Computed values

## RbNaO [P4/nmm]
r2SCAN results
conventional cell volume (6 atoms): 106.6 Å³